## KVCl4 (I-4, No. 82)
r2SCAN+U+rVV10 results
hole mass (in the ab plane): 8.6 m_e
hole mass (along c): 5.2 m_e

## CuAl2-type Zr2Ni
r2SCAN+rVV10 results
bulk modulus: 126 GPa
lab value: bulk modulus = 119 GPa (CuAl2 (C16) type, extrapolated to 0 K)